{"formula": "SnSrK2Te4", "sg": "I-42m", "case": "-1.5% uniaxial strain parallel to [100]", "xc": "r2SCAN meta-GGA", "c-axis length [Å]": 8.097, "density [g/cm3]": 4.486, "mean nearest-neighbour distance [Å]": 3.032, "shortest bond length from K to its first coordination sphere [Å]": 3.501, "largest K–ligand distance in the first coordination shell [Å]": 4.298, "strain averaged over the two transverse directions [%]": 0.231}
{"formula": "Al2Ni3Ti", "sg": "P-3m1", "xc": "r2SCAN meta-GGA", "density [g/cm3]": 6.28, "decomposition energy (negative if stable) [meV per atom]": 9, "cohesive energy E_c [eV atom⁻¹]": 4.94, "total DOS at the Fermi energy [per eV per atom]": 0.30}
{"formula": "YbNa3Br6", "sg": "C2", "xc": "r2SCAN+rVV10", "magnitude of the spin contribution to the ytterbium magnetic moment in the presence of SOC [Bohr magnetons]": 0.75}
{"formula": "CuSr3Ge2", "sg": "Pnma", "xc": "r2SCAN meta-GGA", "mean Bader effective charge Q_B of Sr [e]": 1.31, "mean Bader effective charge Q_B of Cu [e]": -0.52, "mean Bader effective charge Q_B of Ge [e]": -1.71}
{"formula": "CaGeP2O8", "sg": "C2/c", "xc": "r2SCAN meta-GGA", "specific heat capacity at 300 K [J/(g K)]": 0.644}
{"formula": "GaZn2CuTe4", "sg": "I-42m", "case": "under biaxial strain of -0.8% in the (100) plane", "xc": "Hartree-Fock", "E_strained − E_unstrained [meV per atom]": 0.870, "average in-plane stress (σ_xx + σ_yy)/2 (tensile > 0) [GPa]": -0.536}
{"formula": "YPd6Sn4", "sg": "P-6m2", "xc": "r2SCAN meta-GGA", "Fermi-level density of states g(E_F) in the presence of SOC [per eV per atom]": 0.53}
{"formula": "NbRhSr4O8", "sg": "Cmmm", "xc": "r2SCAN meta-GGA", "remark": "without LO-TO splitting", "top zone-centre optical mode [1/cm]": 861}
{"formula": "AlNiPtCo2Si", "sg": "I2_12_12_1", "case": "under biaxial strain of -1.5% in the (100) plane", "xc": "SG4", "DOS near E_F (about ±0.4 eV) [states/eV per atom]": 0.973, "E_strained − E_unstrained [meV per atom]": 5.057, "average in-plane stress (σ_xx + σ_yy)/2 (tensile > 0) [GPa]": -3.995}
{"formula": "Y2CaK7B15O30", "sg": "R32", "xc": "r2SCAN meta-GGA", "elastic constant C11 [GPa]": 64.7, "elastic constant C12 [GPa]": 22.5, "elastic constant C13 [GPa]": 33.8, "elastic constant C33 [GPa]": 76.2, "elastic constant C44 [GPa]": 34.3, "elastic constant C14 [GPa]": 19.5}
{"formula": "AgAl", "sg": "Pmma", "xc": "DFT (PBEsol)", "remark": "doubtful", "avg. Fermi velocity v_F [10⁵ m/s]": 8.718}
{"formula": "wadsleyite-type zinc orthosilicate", "xc": "HSE06 hybrid DFT", "computed electronic band gap [eV]": 4.22, "measured": "Zn2SiO4 (willemite, R-3): band gap = 5.4 eV"}
{"formula": "AlCdAsSe", "sg": "R3m", "case": "point defect O_As, Δμ at the growth limit of lowest defect ΔH_f", "xc": "r2SCAN+rVV10 with HSE06 band edges", "defect formation enthalpy with the Fermi energy at midgap [eV]": 3.21}
{"formula": "AlY", "sg": "Cmcm", "xc": "r2SCAN meta-GGA", "high-frequency edge of the phonon DOS [1/cm]": 340, "average phonon frequency [1/cm]": 176, "θ_D (from mean phonon frequency) [K]": 338, "largest frequency gap in the phonon band structure [1/cm]": 57, "ZPE [meV per atom]": 32.8, "c_v at 298 K [J/(g K)]": 0.401}
{"formula": "wurtzite-kesterite ZnAg2SiS4", "case": "under biaxial strain of -1.5% in the (010) plane", "xc": "DFT (PBEsol)", "E_strained − E_unstrained [meV per atom]": 2.962, "average in-plane stress (σ_xx + σ_yy)/2 (tensile > 0) [GPa]": -1.568}
{"formula": "ScNi2Al5", "sg": "Immm", "xc": "r2SCAN meta-GGA", "mean Bader effective charge Q_B of Sc [e]": 1.60, "mean Bader effective charge Q_B of Ni [e]": -3.91, "mean Bader effective charge Q_B of Al [e]": 1.24}
{"formula": "CoSrNaH6", "sg": "F-43m", "xc": "HSE06 hybrid DFT", "computed min. direct gap [eV]": 4.47, "computed electronic band gap E_g with SOC included [eV]": 4.43}
{"formula": "Sn4SSe2Te", "sg": "R3m", "case": "on the lattice of Ge4SSe2Te", "xc": "r2SCAN meta-GGA", "DOS near E_F (about ±0.2 eV) [states/eV per atom]": 0.146}
{"formula": "ADP (monoammonium phosphate)", "sg": "I-42d", "xc": "r2SCAN meta-GGA", "remark": "signs depend on the cell's orientation", "frequency-doubling coefficient d14 [pm/V]": 0.62}
{"formula": "AlGaMgTe4", "sg": "I-4", "xc": "r2SCAN+rVV10", "main component V_zz of the EFG tensor at Mg [×10²¹ V/m²]": 0.30, "η of the EFG at Mg": 0.00, "magnitude of C_Q(Mg) [MHz]": 1.45, "highest NQR transition frequency for Mg [MHz]": 0.435, "main component V_zz of the EFG tensor at Ga [×10²¹ V/m²]": 0.83, "η of the EFG at Ga": 0.00}
{"formula": "AlAuClBr3", "sg": "P1", "case": "2D form, 2-layer-thick film", "xc": "DFT-LDA", "cleaving energy [J m⁻²]": 0.24}
{"formula": "ZnAuZr2", "sg": "I4/mmm", "xc": "HSE12", "computed electronic band gap [eV]": 0.00}
{"formula": "Ba3As2P4N8O6", "sg": "P-1", "case": "+2.4% uniaxial strain parallel to [001]", "xc": "DFT (PBEsol)", "min. optical phonon freq. at Γ (imag. as negative) [1/cm]": 52.15, "average high-frequency dielectric constant": 4.032, "orientationally averaged refractive index in the long-wavelength limit": 2.008}
{"formula": "tetragonal TeO2(101) with a rhombohedral Ni3C(01-12) overlayer", "xc": "r2SCAN+rVV10", "remark": "this method failed a lab check: work of separation", "work of separation [J m⁻²]": 1.70}
{"formula": "GaPtO4", "sg": "I4_1md", "xc": "r2SCAN meta-GGA", "volume per atom [Å³ per atom]": 10.4}
{"formula": "GeNbO", "sg": "P-42_1m", "xc": "r2SCAN meta-GGA", "remark": "the magnetic order is undecided", "total magnetic moment per atom [μB per atom]": 0.03}
{"formula": "Mg(0001)/Mg-terminated KMgF3(001) (cubic perovskite structure) stack", "xc": "r2SCAN+rVV10", "remark": "this method failed a lab check: a work of adhesion's change between two substrates", "work of separation [J m⁻²]": 0.36, "min(W_sep, 2γ_metal) [J m⁻²]": 0.36, "contact angle [°]": 117}
{"formula": "NiV8", "sg": "I4/mmm", "xc": "MACE-MPA-0 (machine-learned potential)", "volume per atom [Å³ per atom]": 13.1}
{"formula": "cubic double perovskite strontium aluminum niobate", "case": "point defect Si_Al", "xc": "r2SCAN with HSE06 band edges", "remark": "further charges may be stable", "ZPL (h⁺ capture at q = 0) [eV]": 3.94, "Franck–Condon relaxation energy on hole trapping by the 0 charge state [eV]": 0.82, "average vibrational quantum for hole capture by a center of charge 0 [meV]": 85, "lower bound on the Huang–Rhys factor S for hole capture in charge state 0": 9.6, "classical hole capture barrier (q = 0) [eV]": 2.97, "peak emission energy E_em for hole capture at charge 0 (if radiative) [eV]": 3.12}
{"formula": "RuZnSr2O5", "sg": "Cmc2_1", "xc": "r2SCAN meta-GGA", "spontaneous polarization [μC/cm2]": 37.6, "upper limit of the energy barrier to polarisation reversal [meV per atom]": 35.0, "upper bound on the polar well depth [meV per atom]": 35.0, "ideal polarisation reversal field (upper limit) [MV/cm]": 17.7, "excess energy of the non-polar reference phase over the polar crystal [meV per atom]": 35.0}
{"formula": "Rh2MnGa", "sg": "P4/mmm", "xc": "r2SCAN meta-GGA", "shortest Rh–Ga distance [Å]": 2.61, "shortest Rh–Mn distance [Å]": 2.61}
{"formula": "ErPbTlCl6", "sg": "P-31c", "xc": "HSE06 hybrid DFT", "remark": "4f levels left out", "computed min. direct gap [eV]": 4.98}